formula; space group; case; method; remark; result
hexagonal Pd2Ge; P-62m; electrons; r2SCAN+SOC; The undoped crystal's own electrons and holes change the coefficient by 10 μV/K or more up to 10²¹ per cm³ at 300 K, up to 10²¹ at 600 K and up to 10²¹ at 900 K, and the second set's often at heavier doping and lower temperature too. Those values, of which some even have their sign reversed, hang on the overlap, and on giving electrons and holes the same relaxation time. HSE06 gives these bands no gap; "Seebeck coefficient at 600 K (doping 1e+18 per cm³) 6 μV/K; Seebeck coefficient at 600 K (doping 1e+19 per cm³) 6 μV/K; Seebeck coefficient at 600 K (doping 1e+20 per cm³) 6 μV/K; Seebeck coefficient at 600 K (doping 1e+21 per cm³) 6 μV/K"
Hf2N2Se; #194; positive charge carriers (holes); r2SCAN+SOC; The undoped crystal's own electrons and holes change the coefficient by 10 μV/K or more up to 10¹⁸ per cm³ at 900 K, and the second set's often at heavier doping and lower temperature too. Those values hang on the gap, and on giving electrons and holes the same relaxation time. r2SCAN usually makes a gap too narrow; "Seebeck coefficient at 600 K (doping 1e+18 per cm³) 540 μV/K; Seebeck coefficient at 600 K (doping 1e+19 per cm³) 346 μV/K; Seebeck coefficient at 600 K (doping 1e+20 per cm³) 176 μV/K; Seebeck coefficient at 600 K (doping 1e+21 per cm³) 69 μV/K"
wolframite-type TaScO4; -; conduction-band electrons; r2SCAN+SOC; -; "Seebeck coefficient at 600 K (doping 1e+18 per cm³) -831 μV/K; Seebeck coefficient at 600 K (doping 1e+19 per cm³) -633 μV/K; Seebeck coefficient at 600 K (doping 1e+20 per cm³) -435 μV/K; Seebeck coefficient at 600 K (doping 1e+21 per cm³) -237 μV/K"
LiHF2; R-3m; electrons; r2SCAN+SOC; -; "Seebeck coefficient at 600 K (doping 1e+18 per cm³) -546 μV/K; Seebeck coefficient at 600 K (doping 1e+19 per cm³) -349 μV/K; Seebeck coefficient at 600 K (doping 1e+20 per cm³) -165 μV/K; Seebeck coefficient at 600 K (doping 1e+21 per cm³) -47 μV/K"
Ti2La2O5Se2; #12; positive charge carriers (holes); r2SCAN+SOC; The undoped crystal's own electrons and holes change the coefficient by 10 μV/K or more up to 10¹⁸ per cm³ at 900 K, and the second set's often at heavier doping and lower temperature too. Those values hang on the gap, and on giving electrons and holes the same relaxation time. r2SCAN usually makes a gap too narrow. HSE06 gives these bands a gap of 1.50 eV; "Seebeck coefficient at 600 K (doping 1e+18 per cm³) 545 μV/K; Seebeck coefficient at 600 K (doping 1e+19 per cm³) 348 μV/K; Seebeck coefficient at 600 K (doping 1e+20 per cm³) 157 μV/K; Seebeck coefficient at 600 K (doping 1e+21 per cm³) 64 μV/K"
CaCd2As2; P-3m1; electrons; HSE06+SOC; -; "Seebeck coefficient at 600 K (doping 1e+18 per cm³) -296 μV/K; Seebeck coefficient at 600 K (doping 1e+19 per cm³) -142 μV/K; Seebeck coefficient at 600 K (doping 1e+20 per cm³) -79 μV/K"
Y3CuGeS7; P63; holes; r2SCAN+SOC; -; "Seebeck coefficient at 600 K (doping 1e+18 per cm³) 661 μV/K; Seebeck coefficient at 600 K (doping 1e+19 per cm³) 463 μV/K; Seebeck coefficient at 600 K (doping 1e+20 per cm³) 268 μV/K; Seebeck coefficient at 600 K (doping 1e+21 per cm³) 90 μV/K"
MgSrP2O7; #14; positive charge carriers (holes); r2SCAN+SOC; The holes are so heavy that they may hop rather than move in bands, which the calculation assumes; "Seebeck coefficient at 600 K (doping 1e+18 per cm³) 813 μV/K; Seebeck coefficient at 600 K (doping 1e+19 per cm³) 614 μV/K; Seebeck coefficient at 600 K (doping 1e+20 per cm³) 416 μV/K; Seebeck coefficient at 600 K (doping 1e+21 per cm³) 215 μV/K"
TbN; Fm-3m; electrons; r2SCAN+SOC; The undoped crystal's own electrons and holes change the coefficient by 10 μV/K or more up to 10¹⁹ per cm³ at 600 K and up to 10¹⁹ at 900 K, and the second set's often at heavier doping and lower temperature too. Those values hang on the gap, and on giving electrons and holes the same relaxation time. r2SCAN usually makes a gap too narrow. In the DFT code and without spin-orbit coupling, HSE06 gives these bands a gap of 0.79 eV; "Seebeck coefficient at 600 K (doping 1e+18 per cm³) -236 μV/K; Seebeck coefficient at 600 K (doping 1e+19 per cm³) -289 μV/K; Seebeck coefficient at 600 K (doping 1e+20 per cm³) -133 μV/K"
SrH4P2O6; #2; positive charge carriers (holes); r2SCAN+SOC; The holes are so heavy that they may hop rather than move in bands, which the calculation assumes; "Seebeck coefficient at 600 K (doping 1e+18 per cm³) 823 μV/K; Seebeck coefficient at 600 K (doping 1e+19 per cm³) 625 μV/K; Seebeck coefficient at 600 K (doping 1e+20 per cm³) 426 μV/K; Seebeck coefficient at 600 K (doping 1e+21 per cm³) 227 μV/K"
HfMgBi2O6; #146; conduction-band electrons; HSE06+SOC; -; "Seebeck coefficient at 600 K (doping 1e+18 per cm³) -640 μV/K; Seebeck coefficient at 600 K (doping 1e+19 per cm³) -442 μV/K; Seebeck coefficient at 600 K (doping 1e+20 per cm³) -249 μV/K; Seebeck coefficient at 600 K (doping 1e+21 per cm³) -86 μV/K"
Pr2NCl3; #72; conduction-band electrons; HSE06; -; "Seebeck coefficient at 600 K (doping 1e+18 per cm³) -699 μV/K; Seebeck coefficient at 600 K (doping 1e+19 per cm³) -501 μV/K; Seebeck coefficient at 600 K (doping 1e+20 per cm³) -305 μV/K; Seebeck coefficient at 600 K (doping 1e+21 per cm³) -124 μV/K"
wurtzite GaSb; P63mc; holes; HSE06+SOC; -; "Seebeck coefficient at 600 K (doping 1e+18 per cm³) 416 μV/K; Seebeck coefficient at 600 K (doping 1e+19 per cm³) 249 μV/K; Seebeck coefficient at 600 K (doping 1e+20 per cm³) 119 μV/K"
ordered InSe0.75S0.25; #186; conduction-band electrons; r2SCAN+SOC; -; "Seebeck coefficient at 600 K (doping 1e+18 per cm³) -342 μV/K; Seebeck coefficient at 600 K (doping 1e+19 per cm³) -158 μV/K; Seebeck coefficient at 600 K (doping 1e+20 per cm³) -49 μV/K"
double perovskite YSr2SbO6; -; conduction-band electrons; r2SCAN+SOC; -; "Seebeck coefficient at 600 K (doping 1e+18 per cm³) -529 μV/K; Seebeck coefficient at 600 K (doping 1e+19 per cm³) -337 μV/K; Seebeck coefficient at 600 K (doping 1e+20 per cm³) -183 μV/K; Seebeck coefficient at 600 K (doping 1e+21 per cm³) -83 μV/K"
V2Ta2SrO11; #8; conduction-band electrons; HSE06+SOC; -; "Seebeck coefficient at 600 K (doping 1e+18 per cm³) -618 μV/K; Seebeck coefficient at 600 K (doping 1e+19 per cm³) -421 μV/K; Seebeck coefficient at 600 K (doping 1e+20 per cm³) -232 μV/K; Seebeck coefficient at 600 K (doping 1e+21 per cm³) -105 μV/K"